Calculations on Cr7V3 (C2/m, monoclinic) with r²SCAN yield a net magnetization of 0.18 Bohr magnetons per atom. Calculations on HfPbRb2S4 (C2/c, monoclinic) with r²SCAN+rVV10 yield a Rb-site V_zz of -6.05 ×10²¹ V/m², a quadrupole asymmetry parameter for rubidium of 0.80, an absolute value of eQV_zz/h at the rubidium nucleus of 19.5 MHz, a highest Rb NQR frequency of 10.7 MHz, a Pb-site V_zz of 2.94 ×10²¹ V/m² and a quadrupole asymmetry parameter for lead of 0.49. With r²SCAN, we obtain for ZnTlPO4 (P21, monoclinic) an ε(0) of 12.6. With r²SCAN, we obtain for CaHf4N6 (Cmcm) a Ca-site V_zz of 3.71 ×10²¹ V/m², a quadrupole asymmetry parameter for calcium of 0.09, an absolute value of eQV_zz/h at the calcium nucleus of 3.66 MHz and a highest Ca NQR frequency of 0.783 MHz. Calculations on neutral gallium on the magnesium site in GaMg3Ca2 (R-3m, rhombohedral) (24-atom supercell) with HSE yield a density of states N(E) averaged over approximately E_F ± 0.4 eV of 0.470 states/eV per atom. Calculations on AgBiSCl2 (Cmcm) with HSE yield a theoretical electronic band gap of 1.96 eV. With GGA-PBEsol, we obtain for Pd3Si4 (C2/m) (+2% biaxial strain in the (100) plane) a theoretical electronic band gap of 0.00 eV. With r²SCAN, we obtain for YN (P63/mmc, hexagonal) (remark: without LO-TO splitting) a highest Γ-point phonon frequency of 438 cm⁻¹. With r²SCAN+rVV10, we obtain for non-crystalline Ge15Sb18Se67 (remark: a learned potential made the glass) a specific heat capacity in the harmonic approximation at 100 K of 0.208 J/(g K), a specific heat capacity in the harmonic approximation at 150 K of 0.245 J/(g K), a specific heat capacity in the harmonic approximation at 200 K of 0.262 J/(g K), a specific heat capacity in the harmonic approximation at 250 K of 0.272 J/(g K), a specific heat capacity in the harmonic approximation at 300 K of 0.277 J/(g K) and a specific heat capacity in the harmonic approximation at 400 K of 0.283 J/(g K). With r²SCAN, we obtain for Al2ZnCuPt4 (R-3m, rhombohedral) a L* (CIELAB colour) of 77, an a* of 1, a b* (CIELAB color) of 8 and a CIELAB chroma of 8. Calculations on NbTi (Pmma, orthorhombic) with r²SCAN yield a DOS at the Fermi level of 1.42 per eV per atom. With r²SCAN+U, we obtain for CaCo2P2O8 (C2/c, monoclinic) an elastic modulus c11 of 134 GPa, an elastic modulus c12 of 80.7 GPa, an elastic modulus c13 of 87.3 GPa, an elastic modulus c22 of 133 GPa, an elastic modulus c23 of 53.3 GPa and an elastic modulus c33 of 118 GPa. Calculations on chalcostibite CuSbS2 (Pnma, orthorhombic) (-1% (001) biaxial strain) with r²SCAN0 yield a theoretical electronic band gap of 2.49 eV. Experimentally, unstrained CuSbS2 (Pnma) has a band gap of 1.5 eV (approximate). With r²SCAN + spin-orbit coupling, we obtain for electrons in Sm(OH)2Cl (Pnma) a maximum PF/τ at 300 K of 4.1 ×10¹⁰ W/(m K² s), a maximum PF/τ at 600 K of 10 ×10¹⁰ W/(m K² s) and a maximum PF/τ at 900 K of 17 ×10¹⁰ W/(m K² s). With r²SCAN, we obtain for Fr2NaMnH6 (P-3m1) a Mn-site V_zz of -11.6 ×10²¹ V/m², a quadrupole asymmetry parameter for manganese of 0.00, an absolute value of eQV_zz/h at the manganese nucleus of 92.9 MHz, a highest Mn NQR frequency of 27.9 MHz, a H-site V_zz of 0.71 ×10²¹ V/m² and a quadrupole asymmetry parameter for hydrogen of 0.01. Calculations on AgTaO3 (Pm-3m) (on the lattice of KTaO3) with BLYP yield a m_e* of 0.35 mₑ. With r²SCAN+U shifted to the HSE06 gap, we obtain for CsMo2O11P2 (P21/c, monoclinic) a static refractive index n(0) of 1.85, an optical dielectric constant of 3.42, a real refractive index (589 nm) of 1.91, a zero-frequency electronic birefringence Δn(0) of 0.088, a Δn at 589 nm of 0.097 and a threshold energy for direct absorption of 1 per micrometer of 3.00 eV. With r²SCAN, we obtain for the (110) face of NiAsSe (P213, cubic) (Ni2AsSe termination above 2 As and, on the other side, 2 Se termination above Ni2AsSe) an average surface energy of 0.93 J m-2 and a tensile surface stress averaged over both faces and all in-plane directions of 1.3 N/m. Calculations on CsRbCd2P2 (P4mm) (-0.8% biaxial strain in the (001) plane) with PBEsol0+SOC yield a volume per atom of 27.5 Å³ per atom. Calculations on a lithium monovacancy in beta-GaLiO2 with the study of a defect (r²SCAN, against HSE06's band edges, with one trapped carrier's self-interaction removed) yield an E_form (mid-gap Fermi level, growth conditions favoring the defect) of 1.62 eV. Calculations on GaCo6Y12 (Im-3, cubic) with r²SCAN yield a number of electrons per f.u. not assigned to any atom of 1.37. With HSE, we obtain for Ru migration by the interstitial mechanism in AlAs (F-43m) (zinc-blende, charge 0, unpaired electrons: 2) a 3D migration barrier of 1.46 eV. With r²SCAN + spin-orbit coupling, we obtain for holes in the valence band of Al2SrS4 (Cccm, orthorhombic) a Seebeck coefficient at 300 K and a carrier concentration of 1e+18 cm⁻³ of 646 uV/K, a Seebeck coefficient at 300 K and a carrier concentration of 1e+19 cm⁻³ of 449 uV/K, a Seebeck coefficient at 300 K and a carrier concentration of 1e+20 cm⁻³ of 255 uV/K and a Seebeck coefficient at 300 K and a carrier concentration of 1e+21 cm⁻³ of 88 uV/K. With r²SCAN+rVV10, we obtain for NbAg3Se2S2 (Cmm2, orthorhombic) an isochoric specific heat capacity (298 K) of 0.291 J/(g K). Calculations on AlBa2Si (Amm2, orthorhombic) with r²SCAN yield a mean atoms-in-molecules (AIM) basin volume for Ba of 33.0 Å^3, a mean atoms-in-molecules (AIM) basin volume for Al of 30.4 Å^3 and a mean atoms-in-molecules (AIM) basin volume for Si of 42.8 Å^3. Calculations on MoCrB3 (Amm2, orthorhombic) (periodic 1/1 multilayer) with GGA-PBEsol yield a mass per unit volume of 7.013 g/cm3, a mean nearest-neighbour distance of 1.946 Å, a lattice parameter a of 2.997 Å, a b-axis lattice constant of 3.072 Å, a lattice constant c of 18.56 Å and a mean separation ⟨d⟩ between chromium and its 7 closest neighbors of 2.261 Å. Calculations on gray As (R-3m) (+2.4% biaxial strain in the (0001) plane) with PET-OMat-S+D3(BJ) (machine-learned potential) yield an elastic strain energy of 10.02 meV per atom and an average in-plane stress (σ_xx + σ_yy)/2 (tensile > 0) of 3.179 GPa. Calculations on the (130) face of ScAgBaSe2S (Cmcm, orthorhombic) (Ag termination above BaS) with r²SCAN yield a theoretical energy gap at the surface of 1.29 eV. With r²SCAN+rVV10, we obtain for Rb2MnU2S6 (C2/m) an absolute value of eQV_zz/h at the manganese nucleus of 12.7 MHz and a highest Mn NQR frequency of 3.40 MHz. Calculations on Cl on O's site in WO(P2O7) (C2/m) (site 4i at 0.01 0 0.76) with r²SCAN+rVV10 with HSE06 band edges (remark: further charges may be stable) yield a number of unpaired electrons (q = +1) of 0.00 and a number of unpaired electrons (q = 0) of 1. Calculations on Al2ZnTe4 (I-4, tetragonal) with r²SCAN yield a n_o of 2.716 and a refractive index n_c (E ∥ c) of 2.722. Calculations on CuFe4Ti5 (P4/mmm, tetragonal) with r²SCAN yield a Curie point temperature of 490 K, a mean-field transition temperature T_MF of 654 K and a θ_CW of 616 K.